the SiNF(010) surface in Pmn2₁ was studied in r2SCAN+rVV10, where its surface ionization potential equals 8.50 eV.
Within DFT (r2SCAN), Rb₆BaPb₈O₁₂ (rubidium barium lead oxide) in R3 is found to have a net magnetization of 0.00 μ_B/atom.
Within DD-RSH-CAM, a C-for-O substitution in theta-Al₂O₃ (4i site at (0.5, 0, 0.76)) (remark: further charges may be stable) is found to have a (4+/3+) level relative to the valence band maximum of 2.65 eV, a (4+/3+) level's depth below the conduction band minimum of 6.05 eV, a (3+/1+) level relative to the valence band maximum of 3.23 eV, a (3+/1+) level's depth below the conduction band minimum of 5.47 eV, a (1+/0) level relative to the valence band maximum of 3.72 eV and a (1+/0) level's depth below the conduction band minimum of 4.97 eV.
Within DFT (r2SCAN), GeNb3O6 in P63/mcm (remark: has imaginary modes; may be too low, without LO-TO splitting) is found to have a phonon cut-off frequency ν_max of 665 cm-1.
Within r2SCAN+U, Ag₃CuF₆ (silver copper fluoride) in P2₁/c is found to have a n(Ag 4d) per atom summed over filled states of 9.7, a DOS-weighted average of E − E_VBM over occupied Ag 4d states of -1.19 eV, a n(Cu 3d) per atom summed over filled states of 9.1, a DOS-weighted average of E − E_VBM over occupied Cu 3d states of -3.46 eV, a n(F 2p) per atom summed over filled states of 5.7 and a DOS-weighted average of E − E_VBM over occupied F 2p states of -3.73 eV.
Mg₃AsP in P2₁/m was studied in r2SCAN+rVV10 and r2SCAN, where its conduction-band Fröhlich electron–phonon coupling constant equals 1.02, its e⁻ polaron binding energy equals 39 meV, its hole Fröhlich coupling constant equals 1.51, its E_bind of the hole polaron equals 58 meV, its h⁺ polaron eff. mass equals 1.5 m_e and its mean energy of the longitudinal polar phonons equals 38 meV.
ScCu₄Si₂ (scandium copper silicide) in P4₂/mnm was studied in DFT (r2SCAN), where its electron–phonon mass-enhancement parameter λ equals 0.34, its share of the total EPC constant due to the three lowest-frequency phonon branches equals 16 %, its superconducting critical temperature Tc equals 0.00 K, its Tc (anisotropic) equals 0.00 K, its γ (with electron-phonon mass enhancement) equals 8.1 mJ/(K² mol of formula units) and its electronic density of states N(EF) for both spin directions equals 0.37 per eV per atom.
Holes in α-NdB₃O₆ was studied in r2SCAN + spin-orbit coupling, where its (S²σ/τ)_max at T = 300 K equals 13 ×10¹⁰ W/(m K² s), its (S²σ/τ)_max at T = 600 K equals 26 ×10¹⁰ W/(m K² s) and its (S²σ/τ)_max at T = 900 K equals 33 ×10¹⁰ W/(m K² s).
C₁₄H₂₄N₂NiO₁₅P₄ in C2/c (P = 1 GPa) was studied in DFT (LDA), where its calculated energy band gap equals 1.45 eV.
Within SevenNet-0 (machine-learned potential), CuSiAsO in R3m is found to have an E_form of -0.54 eV/atom.
The (100) surface plane of Ti₂PtAl₃ intermetallic in Cmmm (9.5 Å slab) was studied in DFT (LDA), where its density of states N(E) averaged over approximately EF ± 0.2 eV equals 0.762 states/eV per atom.
Within PET-MAD-S 1.6 (machine-learned potential), LaIrAs (lanthanum iridium arsenide) in I4₁md is found to have a cell volume per atom of 22.1 Å^3/atom.
Within hybrid DFT (HSE06), NaRbBi₂S₄ (sodium rubidium bismuth sulfide) in C2 is found to have a Na-site bond length averaged over the 6 nearest neighbours of 3.190 Å.
Within DFT (r2SCAN), ScCoZn in Pnma is found to have a shortest Co–Zn bond length of 2.47 Å and a shortest Sc–Co bond length of 2.65 Å.
Within DFT (r2SCAN), Ca₂CePuN₄ (calcium cerium plutonium nitride) in P2/m is found to have a net magnetization of 0.50 μ_B/atom.
Within DFT (r2SCAN), C₁₂H₁₃N₃O₆ in P2₁ is found to have a r²SCAN bandgap excluding SOC of 2.24 eV.
Within r2SCAN with HSE06 band edges, a Sr interstitial in Sr₂Zr₇O₁₆ (strontium zirconium oxide) in R3̄ is found to have an unpaired-electron count n_unp at a net charge of +2 of 0.00, an unpaired-electron count n_unp at a net charge of +1 of 1 and an unpaired-electron count n_unp at a net charge of 0 of 0.00.
An interstitial Ni atom in amorphous Y₄₀O₆₀ (at.%) was studied in hybrid DFT (HSE06) (remark: this method missed its lab check; a learned potential made the glass; only 2 of 5 sites gave a value), where its standard deviation over sites of the vertical charge transition level above the VBM, charge +2 to +3 equals 0.15 eV.
A pair made of a Na-for-Zn substitution and a vacancy on the Zn sublattice in wurtzite ZnO in P6₃mc was studied in PBE0 (remark: a level of Na_Zn may be missing), where its association energy (positive means attraction) for (Na_Zn–V_Zn)[2−] from Na_Zn[1−] + V_Zn[1−] equals -0.03 eV and its association energy (positive means attraction) for (Na_Zn–V_Zn)[3−] from Na_Zn[1−] + V_Zn[2−] equals -0.77 eV.
C₁₀H₈F₃NO in P1̄ was studied in r2SCAN+rVV10, where its ΔE(VB1–VB2) equals 0.06 eV.
the Cr₃GeC(010) surface in Cmcm (top layer Ge, then 2 Cr) was studied in DFT (r2SCAN), where its electron work function equals 4.70 eV.
Ti₃Mn₄Ru₂Ge₃ (titanium manganese ruthenium germanide) in I4/mmm (u: 7.0, double counting: fixed, bands: r2scan, kelvin: 600) was studied in r2SCAN+DMFT at 600 K with U = 7 eV and a fixed double counting, where its magnetic-ion character at the poorer band edge in DMFT, set to 0 if gapless or if a wide band determines the gap equals 0.00 %.
La₈Ir₃Te₄S in R3̄m was studied in r2SCAN+rVV10, where its average interband dielectric loss factor ε″ over the 800–2500 nm band equals 8.9.
Cs₂InH₅ (cesium indium hydride) in P4/mmm (+1% uniaxial strain parallel to [110]) was studied in DSH, where its calculated smallest direct gap equals 4.149 eV.